[hybrid DFT (HSE06)] SrCrF6 in R-3, no. 148: calculated smallest direct band-gap energy Eg,dir = 3.35 eV
[hybrid DFT (HSE06)] Sr2CrZrO6 in I4/m, no. 87: calculated smallest direct band-gap energy Eg,dir = 2.15 eV, calculated density = 5.56 g/cm³, signed distance to the hull of all other phases (positive above) = 39 meV/atom
[DFT (r2SCAN)] Be4Sn2O7 in P6_3mc, no. 186: atomic volume = 9.3 Å^3/atom
[r2SCAN+U] HgZnNiF6 in P-31c, no. 163: C11 = 139 GPa, C12 = 88.0 GPa, C13 = 75.6 GPa, C33 = 89.7 GPa, C44 = 26.4 GPa, C15 = 6.9 GPa
[r2SCAN+rVV10 with HSE06 band edges] C18H6F6N2O4 in P2_1/c, no. 14, missing O atom, 4e Wyckoff site, (x, y, z) = (0.18, 0.66, 0.31): zero-phonon line (ZPL) for hole capture at q = -1 = 2.66 eV, dFC (hole capture, initial charge state -1) = 0.40 eV, average phonon energy ⟨ħω⟩ for hole trapping at a defect of charge -1 = 137 meV, Eem (radiative h⁺ capture, initial charge -1) = 2.26 eV, emission bandwidth at 300 K for hole capture by a center of charge -1 = 0.55 eV
[r2SCAN with HSE06 band edges] columbite-type magnesium metavanadate, substitutional Al on the Mg site (remark: further charges may be stable): emission bandwidth at 300 K for hole capture by a center of charge 0 = 0.56 eV
[DFT (LDA)] YPt2Sn2 in I4/mmm, no. 139: average DOS within approximately ±0.2 eV of the Fermi level = 0.527 states/eV per atom
[r2SCAN+SOC] Sr3In4Ga2(010) surface in C2/m, no. 12, 7.3 Å thick film: average DOS within approximately ±0.2 eV of the Fermi level = 0.657 states/eV per atom
[DFT (r2SCAN)] Sc3V13C14 in R32: atomic volume = 10.1 Å^3/atom
[DFT (r2SCAN)] maricite-type AgMgVO4(100) surface, terminated by O over V, Ag and 3 O, from the bulk band edges: VBM depth below vacuum = 7.73 eV
[r2SCAN+rVV10] Ba5Sb2O2 in P4/mmm, no. 123: Ba 5p orbital occupancy per atom = 5.9, Ba 5p-band center vs. VBM (occupied states) = -13.15 eV, Sb 5s orbital occupancy per atom = 1.8, Sb 5s-band center vs. VBM (occupied states) = -7.80 eV, Sb 5p orbital occupancy per atom = 4.8, Sb 5p-band center vs. VBM (occupied states) = -0.99 eV
[DFT (r2SCAN)] La4Re6O19 in I23, no. 197: largest on-site spin moment (sphere-integrated) = 0.37 Bohr magnetons, stabilization energy of the best altermagnetic state over the best competing magnetic state = -1.0 meV per magnetic atom
[r2SCAN+rVV10] BaCa2LaTe4 in P2/m: visible transmittance T_vis at a film thickness of 10 nm = 88 %, hyperbolic bandwidth = 0.00 eV, absorptive part ε2 of the interband dielectric function averaged from 800 to 2500 nm = 1.2
[r2SCAN+rVV10 shifted to the HSE06 gap] Tl3YNp2Se6 in C2/m: RI (long-wavelength limit) = 2.74, ε_inf = 7.50, refractive index at a wavelength of 589 nm = 3.17, Δn(λ → ∞) = 0.119, refractive-index anisotropy at 589 nm = 0.451, direct-transition absorption onset at α = 1 × 10⁴ cm⁻¹ = 2.29 eV
[HSE06 with spin–orbit coupling] scheelite-type hafnium silicate, n-type conduction: thermoelectric power at 900 K and a carrier density of 1e+18 cm⁻³ = -864 μV/K, thermoelectric power at 900 K and a carrier density of 1e+19 cm⁻³ = -665 μV/K, thermoelectric power at 900 K and a carrier density of 1e+20 cm⁻³ = -467 μV/K, thermoelectric power at 900 K and a carrier density of 1e+21 cm⁻³ = -268 μV/K
[r2SCAN+rVV10 shifted to the HSE06 gap] CsTiS2 in Ama2, no. 40: calculated absorption threshold measured from the band-gap energy = 0.51 eV, direct-transition absorption onset at α = 10 × 10⁴ cm⁻¹ = 3.16 eV, linear absorption coefficient (direct transitions, 589 nm) = 0.23 per μm, ideal solar cell efficiency η (thickness L = 0.5 μm, direct absorption) = 11.9 %
[DFT (r2SCAN)] Bi3Al5O12 in Ia-3d, no. 230: square root of the per-axis mean-square displacement (MSD) of Bi at 298 K = 0.085 angstrom, square root of the per-axis mean-square displacement (MSD) of Al at 298 K = 0.062 angstrom, square root of the per-axis mean-square displacement (MSD) of O at 298 K = 0.074 angstrom
[DFT (r2SCAN)] Ba2Ag4InGe3 in P-4m2: position of the reflectivity dip = 480 nm, reflectivity at the dip wavelength = 37 %
[the study of doping limits (r2SCAN, against HSE06's band edges)] LuCuO2 in R-3m, no. 166: p-type pinning energy relative to the VBM = -0.20 eV
[r2SCAN+U+rVV10] CsMnInI4 in P2_1/m, no. 11: Weiss temperature = -6.9 K
[hybrid DFT (HSE06)] kyanite (Al2SiO5), missing O atom, Wyckoff site 2i, x = 0.44, y = 0.72, z = 0.94 (remark: further charges may be stable): ZPL (e⁻ capture at q = +1) = 4.51 eV, relaxation energy for electron capture in charge state +1 = 1.76 eV, average phonon energy for electron capture in charge state +1 = 77 meV, S (Huang–Rhys, lower bound) for e⁻ capture at q = +1 = 22.8, classical nonradiative multiphonon (NMP) barrier for electron capture in charge state +1 = 1.07 eV, peak emission energy Eem for electron capture at charge +1 (if radiative) = 2.74 eV
[r2SCAN+U] MgMn2F6 in P42/mnm, at 300 K: lattice thermal conductivity κL of an individual 100 nm crystallite along the a axis = 5.0 W/mK, lattice contribution to the thermal conductivity along b within one grain of size 100 nm = 5.0 W/mK, lattice thermal conductivity along the c axis within a single 100 nm grain = 5.7 W/mK
[DFT (r2SCAN)] ordered HfSn0.5Ge0.5O4 in Cmmm, no. 65, cell parameters taken from Hf2TiGeO8: transverse wave speed cT in a polycrystalline solid = 3.683 km s⁻¹, Debye temperature from elastic wave velocities = 549.2 K
[DFT (r2SCAN)] WRe3Be8 in P3m1, no. 156: formation energy from the elements = -0.40 eV per atom